Simulation summary

AlZnSrBa (space group R3m)
functional: r2SCAN+rVV10
vertical distance between the top and bottom atoms of a layer: 4.25 Å
monolayer strain on release from the crystal: 1.3 %
bulk interlayer spacing: 8.43 Å
closest interlayer contact distance: 4.75 Å